Rb2SrNpTe4 (P2/m) / r2SCAN+rVV10 / mh* (∥ a) 0.42 m_e / b-axis hole effective mass 3.0 m_e